Calculations on ZrGe2O6 [P-31m] with r2SCAN yield a DOS effective mass md* of the conduction band of 4.8 mₑ, a conduction-band effective DOS at 300 K of 2.6e+20 per cm³, a CB1–CB2 separation of 0.00 eV, an effective mass (holes) of 2.3 mₑ, a hole density-of-states effective mass of 9.6 mₑ and an effective DOS Nv (T = 300 K) of 7.5e+20 per cm³.
With r2SCAN+rVV10, we obtain for Sr4BiSe2I [P2/m] a DOS effective mass md* of the conduction band of 0.46 mₑ, a conduction-band effective DOS at 300 K of 7.9e+18 per cm³, a CB1–CB2 separation of 0.01 eV, an effective mass (holes) of 0.39 mₑ, a hole density-of-states effective mass of 0.71 mₑ and an effective DOS Nv (T = 300 K) of 1.5e+19 per cm³.
Calculations on Cs4Bi2CdCl12 [R-3m] with r2SCAN+rVV10 yield a DOS effective mass md* of the conduction band of 1.3 mₑ, a conduction-band effective DOS at 300 K of 3.7e+19 per cm³, a CB1–CB2 separation of 0.64 eV, an effective mass (holes) of 1.4 mₑ, a hole density-of-states effective mass of 4.1 mₑ and an effective DOS Nv (T = 300 K) of 2.1e+20 per cm³.
Calculations on La4N2TeSe2 [C2/m] with r2SCAN+rVV10 yield a DOS effective mass md* of the conduction band of 1.3 mₑ, a conduction-band effective DOS at 300 K of 3.5e+19 per cm³, a CB1–CB2 separation of 0.96 eV, an effective mass (holes) of 1.1 mₑ, a hole density-of-states effective mass of 1.9 mₑ and an effective DOS Nv (T = 300 K) of 6.6e+19 per cm³.